DFT results

compound & space group & theory & result \\
\hline
Zn4S2SeTe & I-42m & optB86b-vdW+U & volume of the conventional unit cell 355.3 Å³; number of formula units Z 2; volume per atom 22.21 Å³ \\
SrCaSb4 & P-1 & r2SCAN-L & conventional cell volume 371.6 Å³; number of formula units Z 2 \\